Calculated properties

PBE0 run on monoclinic ZrO2 (P2_1/c), Nb_Zr–F_i center (remark: Nb_Zr–F_i can rearrange into a lower defect; F_i can rearrange into a lower defect) finished: binding energy (positive if they attract) (Nb_Zr(+1) + F_i(-1) → Nb_Zr–F_i(0)) = 0.28 eV, binding energy (positive if they attract) (Nb_Zr(0) + F_i(-1) → Nb_Zr–F_i(-1)) = 0.10 eV, binding energy (positive if they attract) (Nb_Zr(-1) + F_i(-1) → Nb_Zr–F_i(-2)) = 0.00 eV
DFT-r2SCAN run on HfSiO4 (I41/amd), B on Si's site next to Si on Hf's site finished: binding energy (positive if they attract) (B_Si(0) + Si_Hf(0) → B_Si–Si_Hf(0)) = 1.26 eV, binding energy (positive if they attract) (B_Si(-1) + Si_Hf(0) → B_Si–Si_Hf(-1)) = 1.04 eV, binding energy (positive if they attract) (B_Si(-1) + Si_Hf(-1) → B_Si–Si_Hf(-2)) = 0.41 eV, binding energy (positive if they attract) (B_Si(-1) + Si_Hf(-2) → B_Si–Si_Hf(-3)) = -0.33 eV
PBE0 run on indium gallium zinc oxide InGaZnO4 (P2/m), Zn_Ga–H_i center, an ordered alloy finished: binding energy (positive if they attract) (Zn_Ga(0) + H_i(+1) → Zn_Ga–H_i(+1)) = 0.12 eV, binding energy (positive if they attract) (Zn_Ga(-1) + H_i(+1) → Zn_Ga–H_i(0)) = 0.62 eV
DFT-HSE06 run on anatase TiO2, Mg_Ti–Nb_Ti center finished: binding energy (positive if they attract) (Fermi level at mid-gap) = 0.22 eV, binding energy (positive if they attract) (Fermi level at the conduction band's bottom) = 0.22 eV, binding energy (positive if they attract) (between neutral defects) = 2.53 eV
DFT-r2SCAN run on alpha-quartz SiO2 (P3_221), As_Si–Zr_Si center finished: binding energy (positive if they attract) (As_Si(+1) + Zr_Si(0) → As_Si–Zr_Si(+1)) = 0.25 eV
DFT-r2SCAN run on zinc-blende InP (F-43m), Sn on In's site next to a vacancy of In (remark: Sn_In–v_In(0) can rearrange into a lower defect; Sn_In–v_In can rearrange into a lower defect; v_In can rearrange into a lower defect) finished: binding energy (positive if they attract) (Sn_In(+1) + v_In(-1) → Sn_In–v_In(0)) = 0.47 eV
DFT-r2SCAN run on 4H-SiC, Ti_Si–V_Si center (remark: Ti_Si–v_Si(-1) can rearrange into a lower defect; Ti_Si–v_Si can rearrange into a lower defect; v_Si can rearrange into a lower defect) finished: binding energy (positive if they attract) (Ti_Si(0) + v_Si(-1) → Ti_Si–v_Si(-1)) = 0.16 eV
PBE0 run on wurtzite ZnO, S_O–S_O center finished: binding energy (positive if they attract) (S_O(0) + S_O(0) → S_O–S_O(0)) = -0.08 eV
DFT-HSE06 run on monoclinic HfO2 (P21/c), Sc on Hf's site next to Zr on Hf's site (remark: the host may rearrange around Sc_Hf(+1)) finished: binding energy (positive if they attract) (Fermi level at the host's own trapped hole's level) = 0.01 eV
PBE0 run on hexagonal BN, H_i–H_i center (remark: H_i–H_i(+2) is lower with its parts further apart) finished: binding energy (positive if they attract) (H_i(+1) + H_i(+1) → H_i–H_i(+2)) = -1.04 eV
DFT-HSE06 run on sinoite (Si2N2O), B_Si–F_O center finished: binding energy (positive if they attract) (B_Si(-1) + F_O(+1) → B_Si–F_O(0)) = 2.80 eV
DFT-HSE06 run on monoclinic Ga2O3, Cl_O–In_Ga center finished: binding energy (positive if they attract) (Fermi level at the host's own trapped hole's level) = -0.14 eV, binding energy (positive if they attract) (Fermi level at mid-gap) = -0.14 eV, binding energy (positive if they attract) (Fermi level at the conduction band's bottom) = -0.14 eV, binding energy (positive if they attract) (between neutral defects) = -0.14 eV
DFT-r2SCAN run on hafnium zirconium oxide HfZrO4 (Pc), W_Hf–Y_Hf center, an ordered alloy finished: binding energy (positive if they attract) (W_Hf(+2) + Y_Hf(-1) → W_Hf–Y_Hf(+1)) = 0.42 eV, binding energy (positive if they attract) (W_Hf(+1) + Y_Hf(-1) → W_Hf–Y_Hf(0)) = 0.24 eV, binding energy (positive if they attract) (W_Hf(0) + Y_Hf(-1) → W_Hf–Y_Hf(-1)) = 0.01 eV, binding energy (positive if they attract) (W_Hf(-1) + Y_Hf(-1) → W_Hf–Y_Hf(-2)) = -0.09 eV
DFT-r2SCAN run on cubic Y2O3 (Ia-3), Si on Y's site next to Si on Y's site finished: binding energy (positive if they attract) (Si_Y(+1) + Si_Y(+2) → Si_Y–Si_Y(+3)) = 0.56 eV, binding energy (positive if they attract) (Si_Y(+1) + Si_Y(+1) → Si_Y–Si_Y(+2)) = 0.70 eV
DFT-HSE06 run on wurtzite GaN, As_N–Fe_Ga center finished: binding energy (positive if they attract) (As_N(+1) + Fe_Ga(0) + h⁺ → As_N–Fe_Ga(+2)) = 0.99 eV, binding energy (positive if they attract) (As_N(+1) + Fe_Ga(0) → As_N–Fe_Ga(+1)) = 0.97 eV, binding energy (positive if they attract) (As_N(0) + Fe_Ga(0) → As_N–Fe_Ga(0)) = 0.21 eV, binding energy (positive if they attract) (As_N(0) + Fe_Ga(-1) → As_N–Fe_Ga(-1)) = 0.32 eV
DFT-HSE06 run on A-La2O3, V_O–V_O center (remark: a level of v_O(-1) may be missing) finished: binding energy (positive if they attract) (v_O(-1) + v_O(0) → v_O–v_O(-1)) = -0.12 eV
PBE0 run on cubic CaF2, Y_Ca–H_i center finished: binding energy (positive if they attract) (Y_Ca(+1) + H_i(-1) → Y_Ca–H_i(0)) = 0.71 eV